First-principles data

Compound & Symmetry & Functional & Result \\
\hline
PuAl$_{2}$Si$_{2}$ & Imma, no. 74 & DFT (r2SCAN) & ε$_{2}$ at 3 eV excluding the intraband (Drude) term 22; ε$_{2}$ at 5 eV excluding the intraband (Drude) term 11 \\
Nb$_{4}$CoAs & P4/mcc, no. 124 & DFT (r2SCAN) & ε$_{2}$ at 3 eV excluding the intraband (Drude) term 22; ε$_{2}$ at 5 eV excluding the intraband (Drude) term 12 \\
Sr$_{2}$Rh$_{3}$CuSn$_{4}$ & P$\bar{4}$m2, no. 115 & DFT (r2SCAN) & ε$_{2}$ at 3 eV excluding the intraband (Drude) term 6.6; ε$_{2}$ at 5 eV excluding the intraband (Drude) term 6.4 \\
SrPd2Si2 & Fddd & DFT (r2SCAN) & ε$_{2}$ at 3 eV excluding the intraband (Drude) term 5.4; ε$_{2}$ at 5 eV excluding the intraband (Drude) term 6.3 \\
Sc$_{2}$TaRu$_{3}$ & Cmmm, no. 65 & DFT (r2SCAN) & ε$_{2}$ at 3 eV excluding the intraband (Drude) term 20; ε$_{2}$ at 5 eV excluding the intraband (Drude) term 15 \\
CaMg$_{2}$Ga & P4/nmm, no. 129 & DFT (r2SCAN) & ε$_{2}$ at 0.5 eV excluding the intraband (Drude) term 23; ε$_{2}$ at 0.75 eV excluding the intraband (Drude) term 30; ε$_{2}$ at 1 eV excluding the intraband (Drude) term 43; ε$_{2}$ at 1.25 eV excluding the intraband (Drude) term 43; ε$_{2}$ at 1.5 eV excluding the intraband (Drude) term 34; ε$_{2}$ at 2 eV excluding the intraband (Drude) term 21 \\
Ba2AuGe3 & Fmmm & DFT (r2SCAN) & ε$_{2}$ at 3 eV excluding the intraband (Drude) term 12; ε$_{2}$ at 5 eV excluding the intraband (Drude) term 6.8 \\
Sc$_{4}$MgAgIn$_{2}$ & R$\bar{3}$m, no. 166 & DFT (r2SCAN) & ε$_{2}$ at 0.5 eV excluding the intraband (Drude) term 41; ε$_{2}$ at 0.75 eV excluding the intraband (Drude) term 32; ε$_{2}$ at 1 eV excluding the intraband (Drude) term 28; ε$_{2}$ at 1.25 eV excluding the intraband (Drude) term 27; ε$_{2}$ at 1.5 eV excluding the intraband (Drude) term 26; ε$_{2}$ at 2 eV excluding the intraband (Drude) term 17 \\
Ca$_{3}$InGa & Cmcm, no. 63 & DFT (r2SCAN) & ε$_{2}$ at 0.5 eV excluding the intraband (Drude) term 47; ε$_{2}$ at 0.75 eV excluding the intraband (Drude) term 33; ε$_{2}$ at 1 eV excluding the intraband (Drude) term 21; ε$_{2}$ at 1.25 eV excluding the intraband (Drude) term 22; ε$_{2}$ at 1.5 eV excluding the intraband (Drude) term 16; ε$_{2}$ at 2 eV excluding the intraband (Drude) term 8.4 \\
Ni$_{8}$Pd & I4/mmm, no. 139 & DFT (r2SCAN) & ε$_{2}$ at 3 eV excluding the intraband (Drude) term 9.6; ε$_{2}$ at 5 eV excluding the intraband (Drude) term 4.6 \\
Sc$_{2}$TiTaN$_{4}$ & P2/m, no. 10 & DFT (r2SCAN) & ε$_{2}$ at 0.5 eV excluding the intraband (Drude) term 47; ε$_{2}$ at 0.75 eV excluding the intraband (Drude) term 9.8; ε$_{2}$ at 1 eV excluding the intraband (Drude) term 9.4; ε$_{2}$ at 1.25 eV excluding the intraband (Drude) term 21; ε$_{2}$ at 1.5 eV excluding the intraband (Drude) term 9.1; ε$_{2}$ at 2 eV excluding the intraband (Drude) term 3.7 \\
GdAg$_{2}$ & I4/mmm, no. 139 & DFT (r2SCAN) & ε$_{2}$ at 3 eV excluding the intraband (Drude) term 6.8; ε$_{2}$ at 5 eV excluding the intraband (Drude) term 6.4 \\